First-principles data

Crystal & Symmetry & Theory & Result & measured \\
\hline
triclinic SrBi$_5$O$_9$ & P1, triclinic & r2SCAN+rVV10 & E above hull 95 meV per atom; cohesive energy 4.18 eV per atom; density 8.33 g cm⁻³; spin-orbit-corrected formation energy per atom -1.349 eV per atom & - \\
hexagonal K$_2$GdF$_6$ & P$\bar{6}$2m, hexagonal & DFT-r2SCAN & E above hull 57 meV per atom; cohesive energy 4.50 eV per atom; density 4.23 g cm⁻³ & - \\
monoclinic tin selenohypodiphosphate (Sn$_2$P$_2$Se$_6$) & Pc, monoclinic & r2SCAN+rVV10 & E above hull 10 meV per atom; cohesive energy 3.32 eV per atom; density 4.90 g cm⁻³; spin-orbit-corrected formation energy per atom -0.290 eV per atom & Sn2P2Se6 (P21/c): density 5.056 g/cm³ (single crystal, calculated from X-ray cell) \\
LiAgHfSe3 & P21/m & DFT-r2SCAN & E above hull 59 meV per atom; cohesive energy 4.19 eV per atom; density 6.40 g cm⁻³; spin-orbit-corrected formation energy per atom -1.125 eV per atom & - \\